DFT results

DFT-r2SCAN predicts that Ni4GeSn [P-6m2] has a unit cell volume (6 atoms) of 75.74 Å³.